DFT results

formula, space group, theory, result
C16H14Ag2CuN6, C2/c, r²SCAN+rVV10, magnetisation μ0M 0.026 T
MoRu5, "Cmmm, No. 65", vdW-DF2, computed bandgap 0.00 eV
B6InLa4Ni2, "R-3m, No. 166", r2SCAN, PDOS(EF) of lanthanum 5d orbitals per eV per atom of La 0.47; PDOS(EF) of lanthanum 4f orbitals per eV per atom of La 0.090; PDOS(EF) of nickel 3d orbitals per eV per atom of Ni 0.22; PDOS(EF) of indium 5s orbitals per eV per atom of In 0.075; PDOS(EF) of indium 5p orbitals per eV per atom of In 0.40; PDOS(EF) of boron 2p orbitals per eV per atom of B 0.098
BNa3O7PV, "P21/m, No. 11", r²SCAN+U, E above hull 20 meV atom⁻¹; ρ 3.01 g/cm³